First-principles data

crystal  space group  method  result
MgZnIn  P63/mmc, no. 194  r²SCAN  cell volume (12 atoms) 241.3 Å³; volume per atom 20.11 Å³
Sr7Pt4Ag2Sb6Cl2  R-3m, no. 166  r2SCAN+rVV10  cell volume (hexagonal axes) 1710 Å³; number of atoms in the cell 63
Tb2PbN  P63/mmc, no. 194  r²SCAN  cell volume (8 atoms) 171.7 Å³
MnAlPb  I4mm, no. 107  WC  cell volume (Z = 2) 113.6 Å³; volume per atom 18.94 Å³
Ca2ZrSnP3N  Pm, no. 6  GAM  cell volume 164.5 Å³; number of atoms in the cell 8
barium digermanide  P6/mmm, no. 191  OFR2  cell volume 82.22 Å³; number of atoms in the cell 3
InAlPAs  Pmm2, no. 25  rSCAN  cell volume 96.37 Å³; number of atoms in the cell 4
Mn3Pt  P63/mmc, no. 194  r²SCAN  cell volume 116.4 Å³; number of atoms in the cell 8
PdAg2Se  Cmcm, no. 63  r²SCAN  cell volume 296.5 Å³; number of formula units Z 4; volume per atom 18.53 Å³
As3P  P-1, no. 2  PET-OMAD-S+D3(BJ) (machine-learned potential)  cell volume (Z = 2) 155.1 Å³
Ru2Ir  Immm, no. 71  SevenNet-l3i5 (machine-learned potential)  cell volume (Z = 2) 84.77 Å³
Ti3Ta3Ru4Cu2  P-3m1, no. 164  PET-OMAD-S (machine-learned potential)  cell volume 176.2 Å³; number of atoms in the cell 12; volume per atom 14.69 Å³